First-principles data

Q: What does r2SCAN+rVV10 give for the cubic Pd3Sn (111)/trigonal Ho2O2Se (0001) interface (remark: this method failed a lab check: work of separation)?
A: The work of separation is 0.973 J m-2.

Q: What does r2SCAN+rVV10 give for Pm-3m ThRh3(110) on P21/m TiS3(001) (remark: this method failed a lab check: work of separation)?
A: The work of separation is 2.24 J m-2.

Q: What does r2SCAN+rVV10 give for the tetragonal SnO2 (100)/orthorhombic ScAlN2 (010) [wurtzite (10-10)] interface?
A: The work of separation is 3.08 J m-2, the smallest cross-interface atomic separation is 2.16 angstrom and the interface dipole (ID) is 3.20 eV.

Q: What does r2SCAN+rVV10 give for F-43m GaAs(110) on R-3m KSmS2(10-14)?
A: The work of separation is 0.542 J m-2, the smallest cross-interface atomic separation is 2.44 angstrom and the interface dipole (ID) is 1.36 eV.